Computed values

Task: estimate the r²SCAN result for intermetallic PrCuPb [P6₃/mmc].
Answer: 6p-projected electron count per Pb site in the occupied bands 3.3 and EF-referenced center of mass of the occupied Pb 6p partial DOS -2.21 eV

Q: What does r2SCAN+rVV10 give for RbOsOBr₄ [C2/m]?
A: The computed bandgap is 0.09 eV.

Q: What does r²SCAN give for intermetallic La₈CoNi₂ [Pbcm]?
A: The mass density is 6.58 g cm⁻³, the E_compound − E_competing phases is 14 meV/atom, the cohesive energy Ec is 4.26 eV atom⁻¹ and the total DOS at the Fermi energy is 0.99 per eV per atom.

Task: estimate the GW (G0W0 from r2SCAN) result for calcium hafnium zirconium nitride (Ca₃Hf₂ZrN₆) [C2/m].
Answer: computed direct gap Eg^dir 2.37 eV, quasiparticle weight at the valence band maximum 0.76, Z_CBM 0.80, computed band gap including spin-orbit coupling 1.54 eV and computed direct band gap with SOC 2.30 eV